Calculations on Sn2FeSc6 [No. 189] with r2SCAN meta-GGA yield an electronic density of states N(EF) with SO coupling of 0.28 per eV per atom.
With r2SCAN meta-GGA, we obtain for Mg2C3 [C2/m] (at 300 K) a lattice contribution to the thermal conductivity of 14 W/(m K), a κ_lat without phonon-isotope scattering of 15 W/(m K), a lattice thermal conductivity κL for 100 nm grains of 10 W/(m K), a lattice thermal diffusivity of 5.5 mm²/s, a volumetric specific heat at constant volume of 2.62 MJ/(m³ K) and a heat-capacity-weighted anharmonic phonon linewidth as a percentage of frequency of 1.6.
With r²SCAN+U, we obtain for VLa2O5 [No. 4] a magnetic moment per atom of 0.00 μ_B/atom.
Calculations on AuNi2Se4 [No. 2] with r2SCAN meta-GGA yield an intraband plasma frequency of 2.68 eV, a root mean square (RMS) electron velocity on the Fermi surface of 3.18 ×10⁵ m/s, a bulk resistivity × electron mean free path of 23.3 ×10⁻¹⁶ Ω m², a minimum plasma energy ħω_p of 1.91 eV, a maximum Drude plasma frequency of 3.51 eV and a ρ × λ (best axis) of 14.1 ×10⁻¹⁶ Ω m².
With HSE06 hybrid DFT, we obtain for Zn4CoTi5 [No. 123] a density of states N(E) averaged over approximately EF ± 0.2 eV of 0.408 states/eV per atom.
With r²SCAN+rVV10, we obtain for BaLiP [No. 194] (T = 300 K) a lattice contribution to the thermal conductivity of 3.5 W/(m K), a κ_lat without phonon-isotope scattering of 3.5 W/(m K), a lattice thermal conductivity κL for 100 nm grains of 2.1 W/(m K), a lattice thermal diffusivity of 2.3 mm²/s, a volumetric specific heat at constant volume of 1.49 MJ/(m³ K) and a heat-capacity-weighted anharmonic phonon linewidth as a percentage of frequency of 2.6.
Calculations on TmDyK2Te4 [No. 10] with r²SCAN+rVV10 yield an electron effective mass for density of states calculations of 1.1 m0, a conduction band effective density of states Nc at 300 K of 3e+19 per cm³, an energy offset of the second conduction band from the first of 0.01 eV, an effective mass (holes) of 0.51 m0, a density of states effective mass of holes of 0.99 m0 and an effective density of states in the valence band at 300 K of 2.5e+19 per cm³.
Calculations on the interface between ScZn and GaN(10-10) with r²SCAN with HSE06 band edges (remark: this method failed its lab check) yield a Schottky barrier height for electrons of 0.73 eV and a Schottky barrier height for holes of 2.43 eV.
With r2SCAN meta-GGA, we obtain for Pd6LaSi4 [No. 187] a temperature coefficient of resistivity at 300 K of 0.37 % per K, a volume resistivity at 77 K of 4.9 μΩ·cm, a 8 nm wire resistivity at 300 K along the best of three axes of 30 μΩ·cm, a current-weighted average electron MFP ⟨ℓ⟩ at 300 K of 6.8 nm, a Drude relaxation time at 300 K of 12 fs and an electronic thermal conductivity LσT at 300 K (Wiedemann–Franz) of 23 W/(m K).
With r2SCAN meta-GGA, we obtain for the (100) surface of La2Ni2In [P4/mbm] (ending in La over Ni) an outward relaxation of surface La atoms relative to the slab center of 0.02 Å.
Calculations on RuPtO4 [No. 65] with r2SCAN meta-GGA yield a real relative permittivity (n² − k²) at 633 nm of 9.3 and an imaginary part of the dielectric function at 633 nm of 8.5.
Calculations on ordered BaI0.5Br1.5 [No. 115] with HSE06+D3 yield a calculated band gap of 5.21 eV.
Calculations on chalcopyrite CdSiAs2 [No. 122] with r²SCAN + SOC yield a thermopower of the undoped material at 600 K assuming DOS-proportional scattering of -878 μV K⁻¹ and a thermopower of the undoped material at 900 K assuming DOS-proportional scattering of -583 μV K⁻¹.
Calculations on LaCuOTe [P4/nmm] with r2SCAN meta-GGA yield a crystal density of 7.03 g/cm^3, a signed distance to the hull of all other phases (positive above) of 9 meV/atom and an atomisation energy per atom of 5.32 eV atom⁻¹.
With r2SCAN meta-GGA, we obtain for BiPbAu2 [No. 38] a CIE 1976 lightness of 86, an a* (CIELAB colour) of 1, a yellowness (b*) of 3 and a CIELAB chroma C* of 3.
With r²SCAN+rVV10 shifted to the HSE06 gap, we obtain for MnYBa2S5 [No. 36] a long-wavelength limit of the optical refractive index n∞ of 2.76, an electronic dielectric constant of 7.61, a refractive index at a wavelength of 589 nm of 2.07, a long-wavelength refractive-index anisotropy of 0.329, a birefringence at 589 nm of 0.388 and a direct optical absorption onset E_onset at 1 μm⁻¹ of 0.98 eV.